First-principles data

At the r²SCAN+rVV10 with HSE06 band edges level, Te on Cd's site in Cd3BeTe4 [I-42m] (site 2a at 0 0 0) shows a number of unpaired spins in charge state +2 of 0.00, a number of unpaired spins in charge state +1 of 1, a number of unpaired spins in charge state 0 of 0.00, a number of unpaired spins in charge state -1 of 1 and a number of unpaired spins in charge state -2 of 0.00.
According to r²SCAN with HSE06 band edges, O vacancy in beta-PtO2 [Pnnm] (remark: further charges may be stable) has a number of unpaired spins in charge state 0 of 0.00 and a number of unpaired spins in charge state -1 of 1.
According to r²SCAN with HSE06 band edges, a substitutional Cl impurity at the O site (ClO) in Bi₂(SeO₃)₃ [P2₁/c] (site 4e at 0.06 0.05 0.43) has a number of unpaired spins in charge state +1 of 0.00, a number of unpaired spins in charge state 0 of 1 and a number of unpaired spins in charge state -1 of 0.00.
According to r²SCAN with HSE06 band edges, a substitutional vanadium impurity at the Ga site in CaGa₂Se₄ (calcium gallium selenide) [Fddd] (site 32h at 0.08 0.3 0.25) has a number of unpaired spins in charge state +2 of 0.00, a number of unpaired spins in charge state +1 of 1, a number of unpaired spins in charge state 0 of 2, a number of unpaired spins in charge state -1 of 3 and a number of unpaired spins in charge state -3 of 3.
According to r²SCAN with HSE06 band edges, a substitutional La impurity at the Sr site (LaSr) in SrMoO₄ (strontium molybdenum oxide) [P2₁/c] (remark: further charges may be stable) has a number of unpaired spins in charge state +1 of 0.00 and a number of unpaired spins in charge state 0 of 1.
According to r²SCAN with HSE06 band edges, Ba on the Ni site (BaNi) in 2H-BaNiO₃ [P6₃/mmc] (remark: further charges may be stable) has a number of unpaired spins in charge state +2 of 0.00, a number of unpaired spins in charge state +1 of 1, a number of unpaired spins in charge state 0 of 2 and a number of unpaired spins in charge state -1 of 1.
According to r²SCAN+rVV10 with HSE06 band edges, a substitutional F impurity at the Se site (FSe) in antifluorite Na₂Se [Fm-3m] has a number of unpaired spins in charge state +1 of 0.00 and a number of unpaired spins in charge state 0 of 1.
At the r²SCAN+rVV10 with HSE06 band edges level, a substitutional Sb impurity at the Te site (SbTe) in NiAs-type MgTe [P6₃/mmc] shows a number of unpaired spins in charge state +2 of 1, a number of unpaired spins in charge state 0 of 1 and a number of unpaired spins in charge state -1 of 0.00.
According to r²SCAN with HSE06 band edges, Fe on Sc's site in scheelite-type ScVO4 [I41/a] (remark: further charges may be stable) has a number of unpaired spins in charge state +2 of 3, a number of unpaired spins in charge state 0 of 5 and a number of unpaired spins in charge state -1 of 4.
At the r²SCAN with HSE06 band edges level, a Ba vacancy defect (VBa) in BaY₄Si₅O₁₇ [P2₁/m] shows a number of unpaired spins in charge state +2 of 0.00, a number of unpaired spins in charge state -1 of 1 and a number of unpaired spins in charge state -2 of 0.00.
At the r²SCAN with HSE06 band edges level, Ru at an interstitial site (Ruᵢ) in corundum (Al₂O₃) (remark: further charges may be stable) shows a number of unpaired spins in charge state +4 of 2, a number of unpaired spins in charge state +3 of 1, a number of unpaired spins in charge state +2 of 0.00, a number of unpaired spins in charge state +1 of 1, a number of unpaired spins in charge state 0 of 0.00 and a number of unpaired spins in charge state -2 of 0.00.
According to r²SCAN with HSE06 band edges, As on S's site in AgCu2PS4 [I-42m] has a number of unpaired spins in charge state 0 of 1 and a number of unpaired spins in charge state -1 of 0.00.
At the r²SCAN with HSE06 band edges level, a substitutional W impurity at the Ta site (WTa) in wolframite-type ScTaO₄ shows a number of unpaired spins in charge state +1 of 0.00, a number of unpaired spins in charge state 0 of 1, a number of unpaired spins in charge state -2 of 1 and a number of unpaired spins in charge state -3 of 0.00.
According to r²SCAN with HSE06 band edges, Pt on La's site in La2MgPtO6 [P21/c] has a number of unpaired spins in charge state +1 of 0.00, a number of unpaired spins in charge state 0 of 1, a number of unpaired spins in charge state -1 of 0.00, a number of unpaired spins in charge state -2 of 1 and a number of unpaired spins in charge state -3 of 0.00.
At the r²SCAN with HSE06 band edges level, a Se vacancy defect (VSe) in Tb₃ONSe₂ [C2/m] (site 4i at 0.37 0 0.53) (remark: further charges may be stable) shows a number of unpaired spins in charge state +2 of 0.00, a number of unpaired spins in charge state +1 of 1 and a number of unpaired spins in charge state 0 of 0.00.
At the r²SCAN+rVV10 with HSE06 band edges level, a substitutional Mo impurity at the vanadium site (Mo_V) in V₂O₅ (vanadium oxide) [Pnma] (site 4c at 0.37 0.25 0.02) shows a number of unpaired spins in charge state +1 of 0.00 and a number of unpaired spins in charge state 0 of 1.
At the r²SCAN with HSE06 band edges level, Eu on Ga's site in CuPt-ordered GaAlAs2 [R3m] (remark: further charges may be stable) shows a number of unpaired spins in charge state 0 of 6 and a number of unpaired spins in charge state -1 of 7.
At the r²SCAN with HSE06 band edges level, a substitutional Nb impurity at the Mo site (NbMo) in MoO₃ (molybdenum oxide) [Pna2₁] shows a number of unpaired spins in charge state +1 of 0.00 and a number of unpaired spins in charge state -1 of 0.00.
At the r²SCAN with HSE06 band edges level, a Ge vacancy defect (VGe) in Zn₂GeSiN₄ [P2₁] shows a number of unpaired spins in charge state +2 of 0.00, a number of unpaired spins in charge state +1 of 1, a number of unpaired spins in charge state 0 of 0.00, a number of unpaired spins in charge state -1 of 1, a number of unpaired spins in charge state -2 of 2 and a number of unpaired spins in charge state -3 of 1.
At the r²SCAN with HSE06 band edges level, a substitutional Al impurity at the Be site (AlBe) in Cu₂BeSiS₄ [I-42m] shows a number of unpaired spins in charge state +1 of 0.00, a number of unpaired spins in charge state 0 of 1 and a number of unpaired spins in charge state -1 of 0.00.
At the r²SCAN with HSE06 band edges level, Li on Zn's site in Sr3ZnPtO6 [R-3c] (remark: further charges may be stable) shows a number of unpaired spins in charge state 0 of 1 and a number of unpaired spins in charge state -1 of 0.00.
According to r²SCAN with HSE06 band edges, interstitial Be (Beᵢ) in MgBeS₂ (magnesium beryllium sulfide) [I-42d] has a number of unpaired spins in charge state +2 of 0.00, a number of unpaired spins in charge state +1 of 1 and a number of unpaired spins in charge state 0 of 0.00.
According to r²SCAN+rVV10 with HSE06 band edges, Br on Se's site in CuAlP2Se6 [R3] (site 9b at 0.01 0.35 0.15) has a number of unpaired spins in charge state +1 of 0.00, a number of unpaired spins in charge state 0 of 1 and a number of unpaired spins in charge state -1 of 0.00.